{"formula": "Y₂Mn₂B₂C", "sg": "C2/m", "xc": "r²SCAN", "ρλ along the worst axis [×10⁻¹⁶ Ω m²]": 33.0, "current spin polarization [%]": 44}
{"formula": "MgPd₂Zn", "sg": "P4/mmm", "xc": "r²SCAN", "ρλ along the worst axis [×10⁻¹⁶ Ω m²]": 17.6}